{"compound": "Hg3UTe2Cl6", "space_group": "P21/c", "method": "r²SCAN+rVV10", "net moment [μB per atom]": 0.17}
{"compound": "Co₆BSnPb", "space_group": "F-43m, no. 216", "method": "DFT (PBEsol)", "net moment [μB per atom]": 0.29}
{"compound": "Sc₄CoRu₂Sn", "space_group": "R-3m, no. 166", "method": "DFT (r2SCAN)", "net moment [μB per atom]": 0.00}
{"compound": "CuGa4", "space_group": "I4/mmm", "method": "vdW-DF-cx", "net moment [μB per atom]": 0.00}